CrB-type YGe | DFT (PBEsol) | conventional cell volume (Z = 4): 176.1 Å³
SnBeSb2 (I-42d) | PET-OMAD-S (machine-learned potential) | conventional cell volume: 439.4 Å³ | number of atoms in the cell: 16
BiSbTe3 (R3m) | PET-MAD-S 1.6+D3(BJ) (machine-learned potential) | conventional cell volume (hexagonal axes, 15 atoms): 508.7 Å³
MoHfN2 (P-6m2) | DFT (PBEsol) | conventional cell volume (Z = 2): 86.27 Å³
CuI (P-3m1) | DFT (LDA) | conventional cell volume: 99.34 Å³ | number of formula units Z: 2
TaSi3C4 (P3m1) | DFT (PBEsol) | conventional cell volume: 90.46 Å³ | number of formula units Z: 1
rock-salt ZnO (Fm-3m) | optB88-vdW | conventional cell volume: 79.51 Å³ | number of formula units Z: 4 | volume per atom: 9.939 Å³
Ge2Si3 (R3m) | PET-OMat-S (machine-learned potential) | conventional cell volume (hexagonal axes): 649.2 Å³ | number of atoms in the cell: 30
PbSi2O5 (Pnma) | DFT (r2SCAN) | conventional cell volume (32 atoms): 504.3 Å³
B2 RuV | hybrid DFT (HSE06) | conventional cell volume (Z = 1): 26.18 Å³
TiMnNa2S4 (P2/m) | DFT (r2SCAN) | conventional cell volume: 150.2 Å³ | number of atoms in the cell: 8
SnRuLa (P4/nmm) | PET-OMat-S (machine-learned potential) | conventional cell volume (Z = 2): 153.1 Å³
InRh2Nb2Sb (I-42d) | PET-OMAD-S (machine-learned potential) | conventional cell volume (24 atoms): 459.2 Å³
GeO2 (C2/m) | DFT (PBEsol) | conventional cell volume (18 atoms): 178.1 Å³
ZnHg3SeTe3 (Pmm2) | Stillinger-Weber (force field) | conventional cell volume: 247.0 Å³ | number of formula units Z: 1 | volume per atom: 30.88 Å³
wurtzite BP (P63mc) | DFT (LDA) | conventional cell volume (4 atoms): 45.52 Å³
CoTiGe (P-62m) | DFT (r2SCAN) | conventional cell volume: 122.9 Å³ | number of atoms in the cell: 9
SnSiO3 (P21/c) | hybrid DFT (HSE06) | conventional cell volume (20 atoms): 322.2 Å³
tetragonal Ni3Ta | hybrid DFT (HSE06) | conventional cell volume: 95.57 Å³ | number of atoms in the cell: 8
CsBrF6 (R-3m) | hybrid DFT (HSE06) | conventional cell volume (hexagonal axes): 477.8 Å³ | number of atoms in the cell: 24 | volume per atom: 19.91 Å³
Ti9S28 (P321) | r2SCAN+rVV10 | conventional cell volume (Z = 1): 777.0 Å³ | volume per atom: 21.00 Å³
PdCo4Fe5 (P4/mmm) | DFT (PBEsol) | conventional cell volume: 114.2 Å³ | number of formula units Z: 1 | volume per atom: 11.42 Å³
VTa8La7O8N16 (P1) | hybrid DFT (HSE06) | conventional cell volume (Z = 1): 524.4 Å³
LuIn3GaN5 (R3m) | SOGGA | conventional cell volume (hexagonal axes, Z = 3): 442.6 Å³
In5Cu2Sr (C2/m) | HSE03 | conventional cell volume (16 atoms): 374.4 Å³
AgSbTe2 (P42/mmc) | DFT (r2SCAN) | conventional cell volume (Z = 4): 448.4 Å³
Al5P2As2Bi (R3m) | DFT (r2SCAN) | conventional cell volume (hexagonal axes, Z = 3): 704.8 Å³ | volume per atom: 23.49 Å³
B3 BeTe | DFT (r2SCAN) | conventional cell volume (8 atoms): 181.1 Å³ | volume per atom: 22.64 Å³
PtBa2Te (Fm-3m) | DFT (r2SCAN) | conventional cell volume (16 atoms): 532.2 Å³
Pb8SeSTe6 (P-1) | DFT (PBEsol) | conventional cell volume: 504.1 Å³ | number of formula units Z: 1
In6Au4Rb (P-6m2) | DFT (r2SCAN) | conventional cell volume: 260.4 Å³ | number of atoms in the cell: 11 | volume per atom: 23.67 Å³
low cristobalite (SiO2) | BKS (force field) | conventional cell volume (Z = 4): 158.1 Å³ | volume per atom: 13.18 Å³